Co₉Zr₂Y [No. 166]
functional: r2SCAN meta-GGA
ħω_p: 2.67 eV
root mean square (RMS) electron velocity on the Fermi surface: 1.88 ×10⁵ m/s
product of electrical resistivity ρ and carrier mean free path λ: 17.0 ×10⁻¹⁶ Ω m²
minimum unscreened plasma frequency: 2.66 eV
Drude plasma energy (maximum over directions): 2.68 eV
ρ_0λ along the best axis: 16.7 ×10⁻¹⁶ Ω m²

Cu₄Pd₂Ca₂P₅ [No. 139]
functional: r2SCAN meta-GGA
ħω_p: 3.76 eV
root mean square (RMS) electron velocity on the Fermi surface: 5.64 ×10⁵ m/s
product of electrical resistivity ρ and carrier mean free path λ: 20.2 ×10⁻¹⁶ Ω m²
minimum unscreened plasma frequency: 3.54 eV
Drude plasma energy (maximum over directions): 3.87 eV
ρ_0λ along the best axis: 19.1 ×10⁻¹⁶ Ω m²

RuCoCaP₂ [No. 119]
functional: r2SCAN meta-GGA
ħω_p: 4.22 eV
root mean square (RMS) electron velocity on the Fermi surface: 5.38 ×10⁵ m/s
product of electrical resistivity ρ and carrier mean free path λ: 15.6 ×10⁻¹⁶ Ω m²
minimum unscreened plasma frequency: 4.17 eV
Drude plasma energy (maximum over directions): 4.24 eV
ρ_0λ along the best axis: 15.4 ×10⁻¹⁶ Ω m²

Al₄Au₃AgSr₂ [No. 115]
functional: r2SCAN meta-GGA
ħω_p: 4.78 eV
root mean square (RMS) electron velocity on the Fermi surface: 6.56 ×10⁵ m/s
product of electrical resistivity ρ and carrier mean free path λ: 14.5 ×10⁻¹⁶ Ω m²
minimum unscreened plasma frequency: 3.02 eV
Drude plasma energy (maximum over directions): 5.45 eV
ρ_0λ along the best axis: 11.1 ×10⁻¹⁶ Ω m²

Dy2Fe2Si2C [C2/m]
functional: r2SCAN meta-GGA
ħω_p: 1.53 eV
root mean square (RMS) electron velocity on the Fermi surface: 2.09 ×10⁵ m/s
product of electrical resistivity ρ and carrier mean free path λ: 48.6 ×10⁻¹⁶ Ω m²
minimum unscreened plasma frequency: 1.24 eV
Drude plasma energy (maximum over directions): 1.71 eV
ρ_0λ along the best axis: 38.2 ×10⁻¹⁶ Ω m²

Zn₃Ru₂La₂ [No. 12]
functional: r2SCAN meta-GGA
ħω_p: 2.81 eV
root mean square (RMS) electron velocity on the Fermi surface: 3.29 ×10⁵ m/s
product of electrical resistivity ρ and carrier mean free path λ: 22.5 ×10⁻¹⁶ Ω m²
minimum unscreened plasma frequency: 2.03 eV
Drude plasma energy (maximum over directions): 3.57 eV
ρ_0λ along the best axis: 15.3 ×10⁻¹⁶ Ω m²

PtCu6Ga2 [C2/c]
functional: r2SCAN meta-GGA
ħω_p: 5.20 eV
root mean square (RMS) electron velocity on the Fermi surface: 6.59 ×10⁵ m/s
product of electrical resistivity ρ and carrier mean free path λ: 13.0 ×10⁻¹⁶ Ω m²
minimum unscreened plasma frequency: 4.30 eV
Drude plasma energy (maximum over directions): 6.15 eV
ρ_0λ along the best axis: 9.83 ×10⁻¹⁶ Ω m²

Fe₈Zr₃Ge [No. 160]
functional: r2SCAN meta-GGA
ħω_p: 1.97 eV
root mean square (RMS) electron velocity on the Fermi surface: 2.52 ×10⁵ m/s
product of electrical resistivity ρ and carrier mean free path λ: 34.2 ×10⁻¹⁶ Ω m²
minimum unscreened plasma frequency: 1.92 eV
Drude plasma energy (maximum over directions): 2.07 eV
ρ_0λ along the best axis: 31.8 ×10⁻¹⁶ Ω m²

Fe4Ir2AlSi [P-4m2]
functional: r2SCAN meta-GGA
ħω_p: 4.67 eV
root mean square (RMS) electron velocity on the Fermi surface: 4.54 ×10⁵ m/s
product of electrical resistivity ρ and carrier mean free path λ: 11.9 ×10⁻¹⁶ Ω m²
minimum unscreened plasma frequency: 4.64 eV
Drude plasma energy (maximum over directions): 4.69 eV
ρ_0λ along the best axis: 11.7 ×10⁻¹⁶ Ω m²

Ti6CoAl2 [P-62m]
functional: r2SCAN meta-GGA
ħω_p: 1.74 eV
root mean square (RMS) electron velocity on the Fermi surface: 1.33 ×10⁵ m/s
product of electrical resistivity ρ and carrier mean free path λ: 23.5 ×10⁻¹⁶ Ω m²
minimum unscreened plasma frequency: 1.68 eV
Drude plasma energy (maximum over directions): 1.84 eV
ρ_0λ along the best axis: 21.6 ×10⁻¹⁶ Ω m²

VRh6Zn [P4/mmm]
functional: r2SCAN meta-GGA
ħω_p: 4.91 eV
root mean square (RMS) electron velocity on the Fermi surface: 3.21 ×10⁵ m/s
product of electrical resistivity ρ and carrier mean free path λ: 7.99 ×10⁻¹⁶ Ω m²
minimum unscreened plasma frequency: 4.43 eV
Drude plasma energy (maximum over directions): 5.13 eV
ρ_0λ along the best axis: 7.59 ×10⁻¹⁶ Ω m²

IrCu₂O₆ [No. 58]
functional: r2SCAN meta-GGA
ħω_p: 1.83 eV
root mean square (RMS) electron velocity on the Fermi surface: 1.58 ×10⁵ m/s
product of electrical resistivity ρ and carrier mean free path λ: 25.9 ×10⁻¹⁶ Ω m²
minimum unscreened plasma frequency: 1.29 eV
Drude plasma energy (maximum over directions): 2.39 eV
ρ_0λ along the best axis: 15.5 ×10⁻¹⁶ Ω m²

Ru₅V₂P [No. 55]
functional: r2SCAN meta-GGA
ħω_p: 2.54 eV
root mean square (RMS) electron velocity on the Fermi surface: 3.13 ×10⁵ m/s
product of electrical resistivity ρ and carrier mean free path λ: 24.8 ×10⁻¹⁶ Ω m²
minimum unscreened plasma frequency: 2.29 eV
Drude plasma energy (maximum over directions): 2.92 eV
ρ_0λ along the best axis: 19.7 ×10⁻¹⁶ Ω m²

GaPt₂Mg₃Y₃ [No. 189]
functional: r2SCAN meta-GGA
ħω_p: 3.79 eV
root mean square (RMS) electron velocity on the Fermi surface: 4.12 ×10⁵ m/s
product of electrical resistivity ρ and carrier mean free path λ: 15.6 ×10⁻¹⁶ Ω m²
minimum unscreened plasma frequency: 2.50 eV
Drude plasma energy (maximum over directions): 5.52 eV
ρ_0λ along the best axis: 7.69 ×10⁻¹⁶ Ω m²

InZnAg₂Ca₄ [No. 166]
functional: r2SCAN meta-GGA
ħω_p: 4.50 eV
root mean square (RMS) electron velocity on the Fermi surface: 6.49 ×10⁵ m/s
product of electrical resistivity ρ and carrier mean free path λ: 17.3 ×10⁻¹⁶ Ω m²
minimum unscreened plasma frequency: 4.37 eV
Drude plasma energy (maximum over directions): 4.75 eV
ρ_0λ along the best axis: 16.4 ×10⁻¹⁶ Ω m²

Nb4WMo5 [P4/mmm]
functional: r2SCAN meta-GGA
ħω_p: 7.50 eV
root mean square (RMS) electron velocity on the Fermi surface: 8.30 ×10⁵ m/s
product of electrical resistivity ρ and carrier mean free path λ: 7.67 ×10⁻¹⁶ Ω m²
minimum unscreened plasma frequency: 6.88 eV
Drude plasma energy (maximum over directions): 7.79 eV
ρ_0λ along the best axis: 7.12 ×10⁻¹⁶ Ω m²